| crystal | symmetry | case | functional | remark | result |
|---|---|---|---|---|---|
| Hg<sub>2</sub>PdNpO<sub>6</sub> | C2/m, no. 12 | - | r²SCAN shifted to the HSE06 gap | - | n (λ = 589 nm, E at 13° to a) 2.54; index of refraction along b at a wavelength of 589 nm 2.68; principal refractive index at 589 nm (axis inclined 35° to c) 2.87 |
| Na<sub>4</sub>CaCl<sub>6</sub> | Cmcm, no. 63 | - | HSE06 | - | calculated band-gap energy 6.4 eV |
| Li<sub>8</sub>TaNb<sub>7</sub>O<sub>24</sub> | R3, no. 146 | point defect Li<sub>Ta</sub> | r²SCAN with HSE06 band edges | - | unpaired-spin count for q = -2 0.00; unpaired-spin count for q = -4 0.00 |
| Sr<sub>2</sub>Sc<sub>2</sub>O<sub>5</sub> | C2/m, no. 12 | point defect Mg<sub>Sc</sub> | r²SCAN, against HSE06's band edges | - | donor level below the CBM 4.21 eV; ionisation energy of the defect's deepest level with respect to the closer band edge 1.05 eV; acceptor level position above E<sub>v</sub> 1.05 eV; classical barrier for nonradiative carrier capture 0.71 eV; acceptor PL peak energy 2.34 eV |
| SrFeSn(PO<sub>4</sub>)<sub>3</sub> | R-3, no. 148 | - | r²SCAN+U | has imaginary modes | maximum imaginary frequency in the phonon spectrum (given as negative) -37 cm-1; largest phonon frequency in the Brillouin zone 1237 cm-1; highest zone-center longitudinal optical phonon frequency 1237 cm-1 |
| BaAg<sub>2</sub>SiTeSe<sub>3</sub> | Cm, no. 8 | - | r²SCAN+rVV10 | - | E<sub>f</sub> -0.8 eV/atom |
| BiAu3O6 | C2/m | at 300 K | r2SCAN | - | intragranular κ<sub>lat</sub> along the a axis (grain size 100 nm) 2.5 W/(m·K); b-axis κ<sub>ph</sub> within one 100 nm crystallite 4.0 W/(m·K); lattice thermal conductivity κ<sub>L</sub> of an individual 100 nm crystallite along the c axis 1.8 W/(m·K) |
| delta′-Ti2N | I41/amd | -3% biaxial strain in the (100) plane | HSE06 | - | softest optical mode frequency at q = 0 (negative if unstable) 232.8 cm-1 |
| ordered ZnSe<sub>0.5</sub>S<sub>0.5</sub> | P-4m2, no. 115 | - | G0W0 with the Wannier-Mott model (from r²SCAN) | with the binding by the Wannier-Mott model | calculated optical band gap (G0W0-BSE) 2.96 eV; energy of the lowest-lying direct excitonic state at the G₀W₀+BSE level 2.96 eV |
| ordered Hf<sub>0.5</sub>Zr<sub>0.5</sub>O<sub>2</sub> | Pc, no. 7 | F<sub>O</sub>–Y<sub>Hf</sub> complex, ordered alloy structure | HSE06 | - | association energy (E<sub>F</sub> at midgap, energy cost of separating the pair) 0.38 eV; association energy (neutral defects, energy cost of separating the pair) 5.04 eV |
| Fe8Ni2In3Ga | Pm | - | PET-OMat-S (machine-learned potential) | - | G<sub>VRH</sub> 50.66 GPa; Young's modulus E in the Hill approximation 133.7 GPa; frequency of the highest optical mode at Γ in the computed cell 282.2 cm-1; energy of mixing ΔE<sub>mix</sub> (reference states: Fe<sub>4</sub>NiGa<sub>2</sub> and Fe<sub>4</sub>NiIn<sub>2</sub>, both in space group R-3m) 10.65 meV per atom; Poisson's ratio from the Hill-averaged bulk and shear moduli 0.319; polycrystalline longitudinal elastic wave velocity v<sub>l</sub> 4.727 km/s |
| Li<sub>4</sub>PtGeO<sub>6</sub> | C2, no. 5 | - | r2SCAN | - | d<sub>NN</sub>(Ge–O) 1.91 angstrom; d<sub>NN</sub>(Pt–O) 2.02 angstrom; d<sub>NN</sub>(Li–O) 2.05 angstrom |
| rock-salt PbTe | Fm-3m | holes | HSE06+SOC | - | maximum PF/τ at 300 K 65 ×10¹⁰ W/(m K² s); maximum PF/τ at 600 K 140 ×10¹⁰ W/(m K² s); maximum PF/τ at 900 K 230 ×10¹⁰ W/(m K² s) |
| HfFe4Zn | F-43m | - | r2SCAN | - | abs(m<sub>spin</sub>) on Hf (SOC) 0.52 μB; abs(m<sub>spin</sub>) on Fe (SOC) 2.48 μB; total spin magnetization with SOC 8.54 μB per formula unit |
| Ag(C<sub>4</sub>H<sub>4</sub>N<sub>2</sub>)(NO<sub>2</sub>) | C2/c, no. 15 | - | r²SCAN+rVV10 | - | principal component of the electric field gradient at the silver site 20.2 ×10²¹ V/m²; Ag quadrupolar asymmetry parameter η<sub>Q</sub> 0.39; principal component of the electric field gradient at the oxygen site -17.9 ×10²¹ V/m²; O quadrupolar asymmetry parameter η<sub>Q</sub> 0.64; magnitude of the O quadrupole coupling constant 11.1 MHz; frequency of the uppermost O NQR line 3.12 MHz |
| Sc<sub>2</sub>Ru<sub>5</sub>GaSi<sub>2</sub> | P4/mbm, no. 127 | - | r2SCAN | - | B<sub>0</sub> 199 GPa |
| LaAu4Sb | F-43m | - | r2SCAN | - | calculated E<sub>g</sub>^SOC 0.00 eV |
| Pd7In3 | C2/m | - | r2SCAN | - | average Pd Bader charge -0.34 e; average In Bader charge 0.78 e |
| CsInBr<sub>2</sub> | R-3m, no. 166 | ε<sub>biax</sub> = +0.75% in the (0001) plane | rev-vdW-DF2 | - | calculated band-gap energy 2.4 eV |
| K<sub>9</sub>NTe<sub>3</sub> | Pm-3m, no. 221 | - | PBEsol | - | calculated band-gap energy 0.2 eV |
| β-PtI2 | P21/c | - | perturbation theory (r²SCAN) | - | optical dielectric constant (AMSET input) 7.4 |
| Rb<sub>3</sub>Ag<sub>2</sub>PdF<sub>9</sub> | P-3m1, no. 164 | - | HSE06 | - | largest magnitude of the magnetisation integrated over one Pd-centred atomic sphere 0.73 μB; largest magnitude of the magnetisation integrated over one Ag-centred atomic sphere 0.30 μB |
| Na<sub>3</sub>Ac<sub>2</sub>NpTe<sub>6</sub> | C2/m, no. 12 | - | r²SCAN+rVV10 | - | total magnetic moment per atom 0.0 μB per atom |
| Sr<sub>2</sub>IrPtZn<sub>6</sub> | Fm-3m, no. 225 | - | r2SCAN | - | reflectance (λ = 450 nm) 39 %; reflectance (λ = 550 nm) 34 %; reflectance (λ = 633 nm) 31 %; reflectance (λ = 650 nm) 30 % |